r2SCAN predicts that La2IrPt3Sn4 in #115 has an ε″ (interband, 3 eV) of 9.5 and an ε″ (interband, 5 eV) of 8.0.